First-principles data

r2SCAN run on hexagonal TbHTe (space group P6̄m2), (202̄1) slab (remark: may be polar) finished: surface energy = 0.89 J/m2